DFT results

Q: What does SevenNet-l3i5 (machine-learned potential) give for CdAlSbSe (R3m)?
A: The cell volume V (hexagonal axes, Z = 3) is 360.6 Å³.

Q: What does rev-vdW-DF2 give for cubic ReSSe (F-43m)?
A: The cell volume V (Z = 16) is 913.2 Å³.

Q: What does r2SCAN meta-GGA give for orthorhombic Cd3ZnO4 (Cmmm)?
A: The cell volume V is 196.2 Å³ and the number of formula units Z is 2.

Task: estimate the OFR2 result for rock salt SrSe (Fm-3m).
Answer: cell volume V 238.6 Å³ and number of formula units Z 4

Task: estimate the DFT (PBE) result for K2ClI (P4/mmm).
Answer: cell volume V 161.1 Å³, number of atoms in the cell 4 and volume per atom 40.27 Å³

Task: estimate the GFN1-xTB (tight binding) result for cubic Pt (Fm-3m).
Answer: cell volume V 69.09 Å³ and number of atoms in the cell 4

Q: What does r2SCAN meta-GGA give for orthorhombic TaRuRhIr (Pmmm)?
A: The cell volume V (Z = 1) is 58.24 Å³.

Q: What does HSEsol give for CsNa2Sb (Fm-3m)?
A: The cell volume V (16 atoms) is 507.2 Å³.

Q: What does r2SCAN meta-GGA give for orthorhombic TlGe2Te3 (Imm2)?
A: The cell volume V is 358.2 Å³ and the number of formula units Z is 2.

Q: What does r2SCAN meta-GGA give for Ti2Co3Ni3 (Pmmm)?
A: The cell volume V (Z = 1) is 91.60 Å³ and the volume per atom is 11.45 Å³.

Task: estimate the r2SCAN+D4 result for trigonal Ge2Sb4Te3 (P-3m1).
Answer: cell volume V 282.6 Å³ and number of atoms in the cell 9

Task: estimate the DFT (PBEsol) result for SrCaHf2O6 (P4/mmm).
Answer: cell volume V (10 atoms) 137.7 Å³

Task: estimate the DFT (PBEsol) result for triclinic CaAsP2 (P-1).
Answer: cell volume V (8 atoms) 166.8 Å³

Task: estimate the rVV10 result for tetragonal Mg2ScAl (P4/mmm).
Answer: cell volume V (Z = 1) 81.82 Å³

Task: estimate the LAK result for tetragonal Rb2SeI4 (I4/mmm).
Answer: cell volume V (14 atoms) 656.5 Å³ and volume per atom 46.89 Å³

Task: estimate the DFT (PBEsol) result for tetragonal Ge2SiC (P-4m2).
Answer: cell volume V 65.62 Å³ and number of atoms in the cell 4

Q: What does DFT (PBEsol) give for trigonal ZrSi2N3 (P-3m1)?
A: The cell volume V is 55.44 Å³ and the number of formula units Z is 1.

Task: estimate the MACE-MPA-0 (machine-learned potential) result for tetragonal Ba2AlNbO6 (P4/mmm).
Answer: cell volume V (Z = 1) 134.2 Å³

Q: What does rigid-ion Morse (force field) give for tetragonal LiCuO (I4/mmm)?
A: The cell volume V is 284.2 Å³ and the number of atoms in the cell is 24.

Task: estimate the r2SCAN meta-GGA result for Ti2CSb (P63/mmc).
Answer: cell volume V (8 atoms) 119.4 Å³ and volume per atom 14.92 Å³

Q: What does HSE06 hybrid DFT give for tetragonal CaRu2O5 (P42/mnm)?
A: The cell volume V (Z = 4) is 372.5 Å³ and the volume per atom is 11.64 Å³.

Task: estimate the SevenNet-0 (machine-learned potential) result for B1 LuS.
Answer: cell volume V (8 atoms) 155.8 Å³

Task: estimate the r2SCAN meta-GGA result for monoclinic LiV2O5 (Pm).
Answer: cell volume V 177.1 Å³, number of atoms in the cell 16 and volume per atom 11.07 Å³

Q: What does r2SCAN+rVV10 give for orthorhombic K2Zn2BiP (Pmm2)?
A: The cell volume V is 169.8 Å³ and the number of formula units Z is 1.